Ti5Co4Al [No. 123] by r²SCAN -> volume of the conventional unit cell (Z = 1) 139.0 Å³
Ag2InVO5 [No. 99] by r²SCAN -> cell volume 119.9 Å³, number of atoms in the cell 9
PtHg2 [No. 123] by vdW-DF-cx -> conventional cell volume 65.94 Å³, number of formula units Z 1
NiPdTe2 [No. 160] by r²SCAN -> unit cell volume (hexagonal axes, 12 atoms) 262.6 Å³, volume per atom 21.88 Å³
K2CaBr4 [No. 139] by PET-MAD-S 1.6+D3(BJ) (machine-learned potential) -> cell volume 513.7 Å³, number of formula units Z 2
Sr5Sn2P6 [No. 55] by r²SCAN -> unit cell volume (Z = 2) 705.9 Å³
Ru3Ag2Cu2 [No. 107] by r²SCAN -> cell volume (Z = 2) 197.8 Å³
Hf4Ni3Co [No. 47] by PET-OMat-S (machine-learned potential) -> volume of the conventional unit cell 127.1 Å³, number of atoms in the cell 8, volume per atom 15.89 Å³
PtNi2Ge3 [No. 123] by DFT-LDA -> cell volume V (6 atoms) 80.17 Å³, volume per atom 13.36 Å³
W3MoSe8 [No. 25] by CHGNet 0.3.0+D3(BJ) (machine-learned potential) -> unit cell volume 239.6 Å³, number of formula units Z 1
Sn4PbGeSi2 [No. 82] by PET-OMat-S (machine-learned potential) -> unit cell volume (Z = 2) 498.9 Å³
ZrVC2 [No. 123] by GGA-PBEsol -> conventional cell volume (4 atoms) 43.35 Å³
Sc2O3 [No. 167] by r²SCAN -> cell volume V (hexagonal axes, 30 atoms) 350.1 Å³
Be2SiO4 [No. 148] by r²SCAN -> conventional cell volume (hexagonal axes) 1113 Å³, number of atoms in the cell 126, volume per atom 8.830 Å³
Mn3Fe9Co [No. 1] by r²SCAN -> volume of the conventional unit cell (13 atoms) 156.5 Å³, volume per atom 12.04 Å³
Li5Zn4 [No. 164] by r²SCAN -> volume of the conventional unit cell 131.1 Å³, number of formula units Z 1
Ta2Pd4AgHg2 [No. 12] by PET-OMAD-S (machine-learned potential) -> unit-cell volume 293.1 Å³, number of formula units Z 2, volume per atom 16.29 Å³
Cs2HgO2 [No. 139] by r²SCAN -> conventional cell volume 285.8 Å³, number of atoms in the cell 10
BaLaIr [No. 156] by r²SCAN -> unit-cell volume 117.2 Å³, number of atoms in the cell 3
Au3AsSe3 [No. 161] by GGA-PBEsol -> volume of the conventional unit cell (hexagonal axes, Z = 6) 928.3 Å³, volume per atom 22.10 Å³
AcAlO3 [No. 221] by r²SCAN -> conventional cell volume 57.55 Å³, number of atoms in the cell 5
ThMo2B6 [No. 71] by r²SCAN -> unit-cell volume (Z = 2) 191.2 Å³, volume per atom 10.62 Å³
HoBi [Fm-3m] by r²SCAN (remark: not the ground state) -> cell volume V (8 atoms) 253.4 Å³
rock-salt TlCl [No. 225] by r²SCAN -> unit-cell volume 265.9 Å³, number of atoms in the cell 8, volume per atom 33.24 Å³